{"compound": "ordered CdSi0.5Ge0.5P1.5As0.5", "space_group": "No. 1", "method": "PBEsol", "unit cell volume [Å³]": 177.5, "number of atoms in the cell": 8}
{"compound": "Pd5Mg", "space_group": "P-62m", "method": "PET-MAD-S 1.6 (machine-learned potential)", "unit cell volume [Å³]": 90.59, "number of atoms in the cell": 6}
{"compound": "GdBO3", "space_group": "Pnma", "method": "r2SCAN", "unit cell volume (Z = 4) [Å³]": 331.2}
{"compound": "Hf3Ir2PdZnIn2", "space_group": "Amm2", "method": "MACE-MPA-0 (machine-learned potential)", "unit cell volume (18 atoms) [Å³]": 329.9, "volume per atom [Å³]": 18.33}
{"compound": "GeBiGaTe4", "space_group": "No. 3", "method": "PET-OMAD-S (machine-learned potential)", "unit cell volume [Å³]": 431.0, "number of formula units Z": 2}
{"compound": "Sb4Se3Te3", "space_group": "No. 31", "method": "PBE+D3(BJ)", "unit cell volume [Å³]": 576.7, "number of formula units Z": 2}
{"compound": "Cu2GaScO4", "space_group": "No. 164", "method": "SevenNet-0+D3(BJ) (machine-learned potential)", "unit cell volume [Å³]": 95.34, "number of atoms in the cell": 8}
{"compound": "Sn2GeTe3", "space_group": "No. 164", "method": "PET-OMat-S (machine-learned potential)", "unit cell volume (6 atoms) [Å³]": 185.0}